DFT results

PET-OMat-S (machine-learned potential) gives monoclinic SbInP2 [Cm] a unit-cell volume of 605.4 Å³ and a number of formula units Z of 6.
GGA-PBEsol predicts that monoclinic Ga2Al2SiO8 [C2/m] has a unit-cell volume of 258.4 Å³ and a number of formula units Z of 2.
GGA-PBEsol predicts that tetragonal AgPt2HfLi2 [P4/mmm] has a unit-cell volume of 92.64 Å³ and a number of formula units Z of 1.
PET-OMat-S (machine-learned potential) gives hexagonal PtMg2Si [P63/mmc] a unit-cell volume (8 atoms) of 137.5 Å³ and a volume per atom of 17.18 Å³.
HISS gives tetragonal Ni2IrNb3 [P4/mmm] a unit-cell volume of 87.00 Å³, a number of formula units Z of 1 and a volume per atom of 14.50 Å³.
GGA-PBE gives monoclinic Zn2SSe [Cm] a unit-cell volume (24 atoms) of 521.8 Å³.
PET-OMat-S (machine-learned potential) gives trigonal Sn3Si [P3m1] a unit-cell volume of 129.2 Å³ and a number of formula units Z of 1.
GGA-PBEsol predicts that monoclinic Gd2BaSe3 [C2/m] has a unit-cell volume (Z = 2) of 322.3 Å³.
r²SCAN gives cubic Fe3Si [Fm-3m] a unit-cell volume of 177.6 Å³ and a number of formula units Z of 4.
MS-PBEl predicts that hexagonal HfSe [P-6m2] has a unit-cell volume of 38.18 Å³, a number of formula units Z of 1 and a volume per atom of 19.09 Å³.
r2SCAN+rVV10 predicts that rhombohedral Hg3NaO3Cl [R-3] has a unit-cell volume (hexagonal axes) of 899.0 Å³ and a number of formula units Z of 6.
GFN1-xTB (tight binding) gives trigonal Ge11Sn [P3m1] a unit-cell volume of 298.9 Å³ and a number of atoms in the cell of 12.
r2SCAN+rVV10 gives tetragonal NiPtSi2 [P4mm] a unit-cell volume of 51.93 Å³, a number of atoms in the cell of 4 and a volume per atom of 12.98 Å³.
optB88-vdW predicts that trigonal ZrHfSe2Te2 [P-3m1] has a unit-cell volume (6 atoms) of 171.8 Å³.
r²SCAN gives ZrTiPdAg [P4mm] a unit-cell volume (4 atoms) of 71.04 Å³ and a volume per atom of 17.76 Å³.
HSE predicts that orthorhombic ZnHgS2 [Pna21] has a unit-cell volume of 363.6 Å³, a number of atoms in the cell of 16 and a volume per atom of 22.73 Å³.
vdW-DF-C09 predicts that monoclinic CdCa2IBr5 [Cm] has a unit-cell volume of 542.2 Å³, a number of formula units Z of 2 and a volume per atom of 30.12 Å³.
r2SCAN+rVV10 predicts that monoclinic Nb2TaSe5 [P21/c] has a unit-cell volume of 1363 Å³ and a number of atoms in the cell of 64.
PET-OMAD-S (machine-learned potential) gives cubic Hf [Im-3m] a unit-cell volume (2 atoms) of 42.78 Å³.
r²SCAN gives hexagonal Rh12Ca2Si7 [P-6] a unit-cell volume of 308.3 Å³ and a number of formula units Z of 1.
TM gives tetragonal Au3Sc2Ca [P4/mmm] a unit-cell volume (Z = 1) of 122.4 Å³ and a volume per atom of 20.40 Å³.
PET-OMAD-S (machine-learned potential) gives orthorhombic AlGaSb2 [Pmc21] a unit-cell volume of 230.5 Å³ and a number of atoms in the cell of 8.
r²SCAN predicts that tetragonal CdPd12Zr3 [P4/mmm] has a unit-cell volume of 255.7 Å³ and a number of atoms in the cell of 16.
GGA-PBEsol gives tetragonal La4O5 [I4/m] a unit-cell volume (Z = 2) of 322.2 Å³.
DFT-LDA predicts that AuAg2Sn2 [Pmma] has a unit-cell volume (10 atoms) of 204.6 Å³.
MACE-MPA-0 (machine-learned potential) gives Nb4Mo3Pt [Pmmm] a unit-cell volume of 135.1 Å³ and a number of atoms in the cell of 8.
HSE gives rhombohedral CrTi2N [R-3m] (remark: doubtful) a unit-cell volume (hexagonal axes, Z = 3) of 163.4 Å³.
PET-OMat-S (machine-learned potential) gives tetragonal InAlP2 [P-4m2] a unit-cell volume of 93.72 Å³ and a number of formula units Z of 1.
SevenNet-l3i5 (machine-learned potential) gives monoclinic NbInO4 [C2/m] a unit-cell volume of 357.4 Å³ and a number of formula units Z of 4.
DFT-LDA predicts that Ge3S5Te [P31m] has a unit-cell volume of 182.3 Å³ and a number of formula units Z of 1.
PBE+U gives tetragonal Au7Gd2Mg9Sr2 [P-4m2] a unit-cell volume (20 atoms) of 474.6 Å³.
DFT-LDA gives rock-salt CaTe a unit-cell volume of 240.8 Å³ and a number of formula units Z of 4.